Computed values

Q: What does r²SCAN give for Tl<sub>2</sub>MnGeCl<sub>6</sub> in R-3 (remark: not the ground state)?
A: The hole mass (harmonic mean over directions) is 0.477 m_e and the largest spin moment on one atom is 4.457 μB.